At the r2SCAN + spin-orbit coupling level, BeK2Rb2As2 (R-3m) shows a r2SCAN gap with SOC of 1.18 eV.

At the r2SCAN + spin-orbit coupling level, Ca4SrP8 (C2/m) shows a r2SCAN gap with SOC of 1.40 eV.

According to r2SCAN + spin-orbit coupling, C18H16F4N2 (P-1) has a r2SCAN gap with SOC of 3.33 eV.

According to r2SCAN + spin-orbit coupling, LHO (P2_1) has a r2SCAN gap with SOC of 4.80 eV. As measured, La2Hf2O7 (amorphous) has an optical gap of 5.45 eV (film, indirect, annealed at 900 C, transmittance Tauc plot).

At the r2SCAN + spin-orbit coupling level, NbRhO4 (P2/c) shows a r2SCAN gap with SOC of 0.75 eV.

At the r2SCAN + spin-orbit coupling level, Ba2Br3Cl (Pn-3m) shows a r2SCAN gap with SOC of 5.32 eV.

According to r2SCAN + spin-orbit coupling, In2Zn3O6 (P1) has a r2SCAN gap with SOC of 1.18 eV. Measurements on In2Zn3O6 (lamellar, wurtzite-type ZnO slabs interspersed with InO3 lamella, R-3m) find a band gap of 2.6 eV.

At the r2SCAN + spin-orbit coupling level, Sr2Ga2F10·H2O (Cmce) shows a r2SCAN gap with SOC of 6.74 eV.

At the r2SCAN + spin-orbit coupling level, C6H7BrN2O3Pb (P2_1/c) shows a r2SCAN gap with SOC of 2.17 eV.

According to r2SCAN + spin-orbit coupling, ThGaNaCl6 (P4_2nm) has a r2SCAN gap with SOC of 3.59 eV.

At the r2SCAN + spin-orbit coupling level, barium dicarbide (C2/c) shows a r2SCAN gap with SOC of 2.33 eV.

According to r2SCAN + spin-orbit coupling, Ir3GaNa4S8 (R-3m) has a r2SCAN gap with SOC of 1.43 eV.

At the r2SCAN + spin-orbit coupling level, SnHg3Te2F6 (P-3m1) shows a r2SCAN gap with SOC of 2.72 eV.

According to r2SCAN + spin-orbit coupling, Al2SeSBr2 (Cm) has a r2SCAN gap with SOC of 3.50 eV.

At the r2SCAN + spin-orbit coupling level, La4As2S9 (Pbcn) shows a r2SCAN gap with SOC of 2.29 eV.

According to r2SCAN + spin-orbit coupling, K3Al2P3O12 (Pna2_1) has a r2SCAN gap with SOC of 5.19 eV.